DFT results

| formula | space group | method | maximum polar LO phonon wavenumber [cm⁻¹] |
|---|---|---|---|
| tavorite-type Fe(SO4)F | C2/c, #15 | r2SCAN+U and HSE06 | 1266 |
| KCu2NbS4 | Ama2 | DFT-r2SCAN | 459 |
| weberite Sr2Sb2O7 | - | DFT-r2SCAN | 753 |
| CaLa2RuO6 | P21/c, #14 | r2SCAN and HSE06 | 675 |